{"compound": "Ca2Au4ZnGa3", "space_group": "P-4m2", "method": "DFT-r2SCAN", "spectral reflectance R(λ) at 450 nm [%]": 67, "spectral reflectance R(λ) at 550 nm [%]": 71, "spectral reflectance R(λ) at 633 nm [%]": 70, "spectral reflectance R(λ) at 650 nm [%]": 68}
{"compound": "DyAu2In", "space_group": "Fm-3m", "method": "DFT-r2SCAN", "spectral reflectance R(λ) at 450 nm [%]": 52, "spectral reflectance R(λ) at 550 nm [%]": 76, "spectral reflectance R(λ) at 633 nm [%]": 80, "spectral reflectance R(λ) at 650 nm [%]": 81}
{"compound": "tetragonal intermetallic Ir2FeAl", "space_group": "P4/mmm", "method": "DFT-r2SCAN", "spectral reflectance R(λ) at 450 nm [%]": 52, "spectral reflectance R(λ) at 550 nm [%]": 56, "spectral reflectance R(λ) at 633 nm [%]": 56, "spectral reflectance R(λ) at 650 nm [%]": 55}
{"compound": "monoclinic intermetallic Ag5Ga2Al2", "space_group": "C2/m", "method": "DFT-r2SCAN", "spectral reflectance R(λ) at 450 nm [%]": 76, "spectral reflectance R(λ) at 550 nm [%]": 76, "spectral reflectance R(λ) at 633 nm [%]": 75, "spectral reflectance R(λ) at 650 nm [%]": 75}